Zr4SnS8 (space group R-3m), Bi replacing Zr (site 1 of 2), 1 of 8 replaced by GGA-PBEsol -> substitution energy E_sub 3.89 eV